Computed values

r2SCAN+D4 gives GeSiSe3 in P2_1/c a K_0 of 22 GPa. r2SCAN gives β-Li3PO4 in Pmn2_1 a single-crystal elastic constant C11 of 134 GPa, a single-crystal elastic constant C12 of 57.5 GPa, a single-crystal elastic constant C13 of 44.3 GPa, a single-crystal elastic constant C22 of 139 GPa, a single-crystal elastic constant C23 of 37.0 GPa and a single-crystal elastic constant C33 of 145 GPa. r2SCAN predicts that Ba2EuNpO6 in P21/c has a magnetic moment of 0.8 μB per atom. HISS gives Si2H2Cl4 in P2_1/c (at 1 GPa) a calculated smallest direct gap of 6.416 eV. SCAN+rVV10 predicts that GaInPSb in Pmn2_1 (cell parameters taken from InGaAsSb) has a D(E) averaged from about 0.2 eV below to about 0.2 eV above E_F of 0.021 states/eV per atom. the study of a defect (r2SCAN+rVV10, against HSE06's band edges) predicts that Ti on W's site in 2H-WS2 in P63/mmc has a ΔE_f of the defect at midgap under optimal growth conditions for its formation of 0.52 eV. r2SCAN shifted to the HSE06 gap gives NiCa2H4 in C2/c a refractive index at 589 nm in a direction 53° from the a axis of 2.54, an index of refraction along b at a wavelength of 589 nm of 2.72 and a n (λ = 589 nm, E at 32° to c) of 2.76. r2SCAN with spin–orbit coupling predicts that SnRuMnNb in F-43m has a ruthenium orbital moment m_orb for S ∥ a of -0.002 Bohr magnetons. r2SCAN with HSE06 band edges gives v_O in VGa3O7 in R3m (9b lattice site, (x, y, z) = (0.2, 0.8, 0.77), growth limit where this defect forms most easily) (remark: further charges may be stable; The perfect crystal gains by a distortion that a defect or a carrier set off in another calculation, so it is probably unstable at 0 K, and these numbers are for the undistorted form) a formation energy at the VBM for charge state +2 of -4.41 eV, a formation energy at the VBM for charge state +1 of -1.05 eV and a formation energy at the VBM for charge state 0 of 3.10 eV. r2SCAN with spin–orbit coupling predicts that holes in BaCuSi2P3 in P21/m (remark: The undoped crystal's own electrons and holes change the coefficient by 10 μV/K or more up to 10¹⁸ per cm³ at 900 K, and the second set's often at heavier doping and lower temperature too. Those values hang on the gap, and on giving electrons and holes the same relaxation time. r2SCAN usually makes a gap too narrow. HSE06 gives these bands a gap of 1.13 eV) has a 900 K Seebeck coefficient when doped to 1e+18 carriers per cubic centimeter of 299 uV/K, a 900 K Seebeck coefficient when doped to 1e+19 carriers per cubic centimeter of 417 uV/K, a 900 K Seebeck coefficient when doped to 1e+20 carriers per cubic centimeter of 234 uV/K and a 900 K Seebeck coefficient when doped to 1e+21 carriers per cubic centimeter of 87 uV/K. r2SCAN predicts that Al3Pd4Si in R3 has a calculated E_g of 0.0 eV. r2SCAN gives CH4 in I-43m (at 1.5 GPa) a calculated smallest direct gap of 8.767 eV. r2SCAN predicts that PuRhBi in Pnma has a density of states at the Fermi energy including spin-orbit interaction of 0.68 per eV per atom. BLYP predicts that LaScS3 in Cmcm has a formation energy per atom of -2.1 eV per atom. r2SCAN+rVV10 predicts that cubic Cu(110)/monoclinic ScNbO4(010), lattice match 4 has a closest atomic contact across the interface of 1.98 Å and an interfacial dipole shift of 0.745 eV. r2SCAN with HSE06 band edges predicts that As vacancy in zircon-type YAsO4 in I41/amd (in the growth that favours it most) (remark: further charges may be stable) has a formation energy at the VBM for charge state +1 of 3.34 eV, a formation energy at the VBM for charge state 0 of 6.39 eV, a formation energy at the VBM for charge state -1 of 9.78 eV, a formation energy at the VBM for charge state -2 of 13.81 eV, a formation energy at the VBM for charge state -3 of 17.74 eV and a formation energy at the VBM for charge state -4 of 22.05 eV. r2SCAN gives CoHfSi2 in Immm an imaginary part of the interband dielectric function at 0.5 eV of 62, an imaginary part of the interband dielectric function at 0.75 eV of 39, an imaginary part of the interband dielectric function at 1 eV of 37, an imaginary part of the interband dielectric function at 1.25 eV of 25, an imaginary part of the interband dielectric function at 1.5 eV of 17 and an imaginary part of the interband dielectric function at 2 eV of 17. r2SCAN+rVV10 gives C8H14O12Sr2 in P21/c a ΔE(VB1–VB2) of 0.00 eV. HSE06 gives Ti2SiGe3 in P3m1 (cell parameters taken from Sn2SiGe3) a calculated smallest direct gap of 1.002 eV. SG4 gives ZrScSi2As2 in P4mm a D(E) averaged from about 0.2 eV below to about 0.2 eV above E_F of 0.509 states/eV per atom. HISS gives a 2D form of SrS2O6 an IP of 9.7 eV. r2SCAN predicts that Ta2AcCs3O8 in P-3m1 has a ΔE(VB1–VB2) of 0.00 eV. r2SCAN+rVV10 gives MgSe in Pmmn a formation energy per atom of -1.4 eV per atom. As measured, MgSe (phase not stated) has a formation enthalpy of -272.9 kJ/mol. HSE06 predicts that SrCaF4 in Cmmm has a calculated E_g of 8.6 eV.